Computed values

[SevenNet-0 (machine-learned potential)] rhombohedral AuCoS₂ (space group R-3m): conventional cell volume (hexagonal axes) = 211.9 Å³, number of formula units Z = 3
[r²SCAN+rVV10] monoclinic BiSc₃O₆ (space group P2₁/m): unit cell volume (Z = 4) = 506.4 Å³
[PBEsol] anatase TiO2 (space group I41/amd): volume of the conventional unit cell = 136.0 Å³, number of atoms in the cell = 12
[HSE06] SrPb2 (space group P-3m1): unit cell volume (Z = 1) = 105.4 Å³
[r²SCAN+D3(BJ)] trigonal WVS₃Se (space group P3m1): cell volume V = 109.7 Å³, number of atoms in the cell = 6, volume per atom = 18.28 Å³
[PBEsol] KNCO (space group R3m): unit cell volume (hexagonal axes) = 236.7 Å³, number of atoms in the cell = 12, volume per atom = 19.73 Å³
[r²SCAN+rVV10] Ag2CuPO4 (space group P21/c): cell volume V (Z = 4) = 395.5 Å³
[Stillinger-Weber (force field)] triclinic CdHg₅S₂Se₄ (space group P1): unit-cell volume (Z = 1) = 324.4 Å³